Simulation summary

When SnMoS₂Te₂ (P-6m2, #187) is calculated with PBEsol+DMFT, the linear specific heat coefficient γ is 2.352 mJ/(mol K²).